Calculated properties

With MACE-MPA-0 (machine-learned potential), we obtain for B$_3$NP$_2$ in Imm2 a unit cell volume of 120.9 Å³ and a number of formula units Z of 2.